r2SCAN gives RuAl6Ge2 [P-62m] a hyperbolic bandwidth of 0.00 eV, a chroma √(a*² + b*²) of 5, a perceptual lightness L* of 81, an a* (+ red, − green) of 2, a CIE 1976 colour parameter b* of -5 and a minimum plasma frequency over polarization directions of 4.22 eV.